compound & space group & system & functional & result \\
\hline
hexagonal Mn$_4$NiC$_2$As & #187 & (11$\bar{2}$0) biaxial strain, ε = -0.8% & PBEsol+DMFT & largest paramagnetic-state d-shell local moment at long times 1.867 Bohr magnetons; largest instantaneous d-shell magnetic moment 2.546 Bohr magnetons \\
Si2GeSn & P3m1 & - & vdW-DF3-opt1 & atomic volume 24 Å³ per atom \\
double perovskite Sr$_2$CuIrO$_6$ & - & - & r2SCAN & shear modulus 55.4 GPa; Young's modulus E 147 GPa; Poisson ratio (ν) 0.32; crystallographic density D$_x$ 7.14 g/cm^3; bulk modulus B 137 GPa; universal anisotropy index A^U 0.46 \\
CeScNi2Ge2 & P-3m1 & - & r2SCAN & V$_{zz}$(Sc) 1.47 ×10²¹ V/m²; η$_Q$(Sc) 0.01; Sc quadrupolar coupling magnitude 7.81 MHz; frequency of the uppermost Sc NQR line 1.67 MHz; V$_{zz}$(Ni) 4.15 ×10²¹ V/m²; η$_Q$(Ni) 0.00 \\
orthorhombic Ni$_6$CuAl$_5$ & #71 & - & HSE06 & formation energy per atom -0.6 eV per atom \\
orthorhombic MgPd$_5$ & #65 & - & r2SCAN & elastic modulus c$_{11}$ 191 GPa; elastic modulus c$_{12}$ 139 GPa; elastic modulus c$_{13}$ 145 GPa; elastic modulus c$_{22}$ 196 GPa; elastic modulus c$_{23}$ 133 GPa; elastic modulus c$_{33}$ 195 GPa \\
monoclinic Sr$_6$Y$_2$Al$_4$O$_{15}$ & #5 & - & HSE06 & net magnetization 0.0 Bohr magnetons per atom \\
Ba3Sn2S7 & P21/c & - & r²SCAN+rVV10 & compression modulus 34 GPa \\